First-principles data

crystal, method, remark, result
P2/c NiWO4(010) on P41212 TeO2(101), r²SCAN+rVV10 with HSE06 band edges, -, VBM of NiWO4 relative to TeO2 0.101 eV; CBM of NiWO4 relative to TeO2 -0.138 eV
Ca2ZnN2 (001)/orthorhombic BiVO4 (010) heterostructure, r²SCAN+rVV10 with HSE06 band edges, -, VBM of Ca2ZnN2 relative to BiVO4 2.76 eV
CaPdF6 (01-12)/Ca2SiO4 (010) heterostructure, r²SCAN+rVV10 with HSE06 band edges, -, VBM of CaPdF6 relative to Ca2SiO4 -2.65 eV; CBM of CaPdF6 relative to Ca2SiO4 -4.14 eV
"AgInS2 (101)/CdSiAs2 (101) heterostructure, fit 2", r²SCAN+rVV10 with HSE06 band edges, this method missed its lab check, VBM of AgInS2 relative to CdSiAs2 -0.36 eV; CBM of AgInS2 relative to CdSiAs2 -0.36 eV
KH (100)/cubic CdS (110) heterostructure, r²SCAN+rVV10 with HSE06 band edges, -, VBM of KH relative to CdS -1.29 eV; CBM of KH relative to CdS 1.11 eV
Cmc21 SrBi2Ta2O9(100) on Cmce Bi2TeO6(010), r²SCAN+rVV10 with HSE06 band edges, -, VBM of SrBi2Ta2O9 relative to Bi2TeO6 0.120 eV; CBM of SrBi2Ta2O9 relative to Bi2TeO6 0.890 eV
Ba2BiSbO6 (0001)/WS2 (0001) heterostructure, r²SCAN+rVV10 with HSE06 band edges, -, VBM of Ba2BiSbO6 relative to WS2 1.13 eV; CBM of Ba2BiSbO6 relative to WS2 2.33 eV
SiC2N4 (100)/InGaSb2 (100) [zincblende (110)] heterostructure, r²SCAN+rVV10 with HSE06 band edges, -, VBM of SiC2N4 relative to InGaSb2 -2.34 eV; CBM of SiC2N4 relative to InGaSb2 3.11 eV
KSmS2 (10-14)/SrS (100) heterostructure, r²SCAN+rVV10 with HSE06 band edges, 4f levels left out, VBM of KSmS2 relative to SrS 0.123 eV; CBM of KSmS2 relative to SrS -0.203 eV
RbF (100)/Cu2WS4 (001) heterostructure, r²SCAN+rVV10 with HSE06 band edges, -, VBM of RbF relative to Cu2WS4 -1.20 eV; CBM of RbF relative to Cu2WS4 4.24 eV
Sr2Si (100)/YN (100) heterostructure, r²SCAN+rVV10 with HSE06 band edges, -, VBM of Sr2Si relative to YN 1.48 eV; CBM of Sr2Si relative to YN 1.21 eV
zinc-blende BN (110)/Sr2PdO3 (001) heterostructure, r²SCAN+rVV10 with HSE06 band edges, -, VBM of BN relative to Sr2PdO3 0.02 eV; CBM of BN relative to Sr2PdO3 3.78 eV
Fm-3m SrO(100) on I-42d CuGaS2(110), r²SCAN+rVV10 with HSE06 band edges, -, VBM of SrO relative to CuGaS2 -1.88 eV; CBM of SrO relative to CuGaS2 0.714 eV
SrO2 (001)/KYS2 (0001) heterostructure, r²SCAN+rVV10 with HSE06 band edges, -, VBM of SrO2 relative to KYS2 -3.35 eV; CBM of SrO2 relative to KYS2 -1.90 eV
F-43m SiGe(110) on Fddd Ag2SO4(011), r²SCAN+rVV10 with HSE06 band edges, -, VBM of SiGe relative to Ag2SO4 2.83 eV; CBM of SiGe relative to Ag2SO4 0.672 eV
HfO2 (010) (Pbca)/MgTiO3 (01-12) heterostructure, r²SCAN+rVV10 with HSE06 band edges, -, VBM of HfO2 relative to MgTiO3 0.64 eV; CBM of HfO2 relative to MgTiO3 1.39 eV